Task: estimate the r2SCAN+rVV10 result for K₄Ce₃InSe₈ in R-3m.
Answer: per-atom electron population of the occupied K(3p) states 6.0, K 3p-band center vs. EF (occupied states) -14.32 eV, per-atom electron population of the occupied Ce(5d) states 1.7 and per-atom electron population of the occupied In(5s) states 1.0

Task: estimate the r2SCAN+D3(BJ) result for TiMo₃S₄Te₄ in P3m1 (uniaxial [11-20] strain of +1%, laterally clamped).
Answer: lowest zone-center optical phonon frequency (negative if imaginary) 15.52 1/cm

Q: What does DFT-r2SCAN give for Sr6Zn5Ga in Cmmm?
A: The real part ε1 of the complex permittivity for 633 nm light is -8.2 and the imaginary part of the dielectric function at 633 nm is 12.

Q: What does DFT-HSE06 give for the (130) surface of BiCd2O2(AsO4) in Cmc21 (ending in CdO over O, from the bulk band edges)?
A: The VBM depth below vacuum is 6.82 eV.